Computed values

* Sc4InN2S (#187): DFT (r2SCAN) (remark: metallic, and in good metals electrons carry most of the heat) bulk modulus divided by modulus of rigidity 1.42, longitudinal wave speed cL 7.17 km s⁻¹, transverse speed of sound 4.32 km s⁻¹, average elastic wave velocity vm 4.78 km s⁻¹, ΘD 567 K, minimum phonon thermal conductivity 1.4 W/m·K
* HfIrGe (Pnma): DFT (r2SCAN) density of states at the Fermi level with spin-orbit coupling 0.57 per eV per atom
* CuAgTe4O10 (#2): HSE06+D3(BJ) maximum site-projected spin moment 0.755 μ_B
* CaIn6Te10 (#5): r²SCAN+rVV10 shifted to the HSE06 gap static refractive index n(0) 2.83, electronic contribution to the dielectric constant 8.03, refractive index at 589 nm 3.33, long-wavelength birefringence 0.055, birefringence at 589 nm 0.160, direct absorption onset at α = 1 μm⁻¹ 1.90 eV
* Ni2ZnSi2 (P-3m1): DFT (r2SCAN) Vzz at the Ni nucleus 2.30 ×10²¹ V/m², asymmetry parameter of the electric field gradient at Ni 0.00, absolute value of eQV_zz/h at the nickel nucleus 9.01 MHz, highest zero-field quadrupole resonance frequency of the Ni nuclei 4.50 MHz, Vzz at the Zn nucleus 8.80 ×10²¹ V/m², asymmetry parameter of the electric field gradient at Zn 0.00
* Au2Al (#36): DFT (r2SCAN) Au–Al nearest-neighbor distance 2.61 Å
* Ta9VO25 (#82): DFT (r2SCAN) Frohlich constant for electrons 5.61, average LO phonon energy 71 meV
* Hf3AlN(001) [Cmcm] grown on ThO2(111) [Fm-3m]: r²SCAN+rVV10 (remark: this method failed a lab check: work of separation) work of interfacial separation 1.43 J/m²
* CrSnF4 (#15): r²SCAN+U energy above the hull (EAH) 159 meV atom⁻¹, volumetric mass density 4.67 g/cm³, formation energy per atom including spin-orbit coupling -2.469 eV per atom
* inverse Heusler Fe2NiSi: r²SCAN-L V/N 11.2 Å^3/atom
* epsilon-MoO3, electron self-trapping: r²SCAN+rVV10 trapping energy 0.07 eV, depth of the level below the bottom of the conduction band 0.72 eV, lattice distortion energy 0.65 eV
* A15 Nb3Ge, Au_Ge center, 1 of 8 replaced: PET-OMAD-S (machine-learned potential) substitution energy 0.83 eV